With rVV10, we obtain for C16H10ZnN4O2 (P-1, triclinic) (at p = 2 GPa) a lowest zone-center optical phonon frequency (negative if imaginary) of -74.07 cm-1.
Calculations on Cs3In2AlTe6 (I4/mcm) with DD-r²SCANH with spin-orbit coupling yield a bandgap difference (lowest direct − fundamental, DD-r2SCANH) of 0.03 eV.
With r2SCAN, we obtain for Tm5Pb2Ge2 (Cmce, orthorhombic) an atomic volume of 26 Å³ per atom.
Calculations on Hf2ZrNi4As4 (Pm) with r2SCAN yield a principal component of the electric field gradient at the zirconium site of -2.96 ×10²¹ V/m², a zirconium electric field gradient (EFG) asymmetry parameter of 0.73, a modulus of the zirconium nuclear quadrupole coupling e²Qq/h of 12.6 MHz and a frequency of the uppermost Zr NQR line of 3.49 MHz.